compound; symmetry; method; result
SrSnGeBr6; P42nm; r2SCAN+rVV10; "energy above hull 66 meV/atom; cohesive energy 3.25 eV/atom; density 4.04 g/cm³; formation energy with spin-orbit coupling -1.200 eV/atom"
AmAt2·2H2O; C2/c; r2SCAN; "energy above hull 26 meV/atom; density 7.08 g/cm³; formation energy with spin-orbit coupling -1.090 eV/atom"